Calculated properties

crystal & space group & theory & result \\
\hline
Zr₂CoNi & Amm2 & GGA-PBEsol & unit cell volume 127.0 Å³; number of atoms in the cell 8 \\
Ba₃CaIr₂Ag₂N₂ & Fmmm & MACE-MPA-0 (machine-learned potential) & unit cell volume 1006 Å³; number of formula units Z 4; volume per atom 25.15 Å³ \\
ZnIn₂SiO₆ & I4/m & MACE-MPA-0 (machine-learned potential) & unit cell volume (20 atoms) 215.1 Å³; volume per atom 10.76 Å³ \\
Ti₂PtNiSi₂ & Pmn2₁ & SCAN & unit cell volume 163.9 Å³; number of atoms in the cell 12 \\
UPd₂Si₂ & I4/mmm & MS1 & unit cell volume 163.9 Å³; number of formula units Z 2 \\
orthorhombic platinum monosilicide & - & r²SCAN & unit cell volume 120.6 Å³; number of formula units Z 4 \\
SnC₇ & R3 & GGA-PBE & unit cell volume (hexagonal axes) 189.2 Å³; number of atoms in the cell 24 \\
MgAlGaHfO₆ & R3 & MACE-MPA-0 (machine-learned potential) & unit cell volume (hexagonal axes) 313.4 Å³; number of atoms in the cell 30 \\
ScZr3Be2B6 & P6/mmm & r²SCAN & unit cell volume (Z = 1) 131.3 Å³ \\
Cs₂NaScF₆ & P4/mmm & GGA-PBE & unit cell volume (Z = 1) 185.3 Å³ \\
VPd₃ & P6₃/mmc & DFT-LDA & unit cell volume (8 atoms) 109.5 Å³; volume per atom 13.69 Å³ \\
Co2Ni3Si10 & Immm & SevenNet-l3i5 (machine-learned potential) & unit cell volume (Z = 2) 390.8 Å³; volume per atom 13.03 Å³ \\
Heusler ScCu2Ga & Fm-3m & PET-OMAD-S (machine-learned potential) & unit cell volume 226.9 Å³; number of formula units Z 4 \\
VIr₅ & Cmmm & r²SCAN & unit cell volume (12 atoms) 167.4 Å³ \\
Sb₂Al₂P₃As & Amm2 & GGA-PBE & unit cell volume 409.2 Å³; number of atoms in the cell 16; volume per atom 25.57 Å³ \\
TiAlGe & Cmcm & r²SCAN & unit cell volume (Z = 4) 188.4 Å³ \\